Simulation summary

We ran SevenNet-l3i5 (machine-learned potential) on In$_2$SbP (P-4m2) and found that its unit cell volume is 125.4 Å³ and its number of atoms in the cell is 4.
When TaMo$_2$W$_3$ (P4/mmm) is calculated with MACE-MPA-0 (machine-learned potential), the volume of the unit cell (Z = 1) is 97.32 Å³ and the volume per atom is 16.22 Å³.
We ran r2SCAN+U on CoMnF$_6$ (P-1) and found that its cell volume (16 atoms) is 189.8 Å³ and its volume per atom is 11.86 Å³.
When WMoC (I41md) is calculated with DFT-PBEsol, the volume of the unit cell is 145.5 Å³ and the number of atoms in the cell is 12.